First-principles data

Formula  Space group  Functional  Magnetic moment per formula unit [μB]
TiVS4  P2/m  LDA  0.00
TiSn2O6  Pbcn  HSE06  0.00
As2Se3  R-3m  HSE06+D3  0.00
FeCo4Al5 intermetallic  P4/mmm  PBEsol  0.28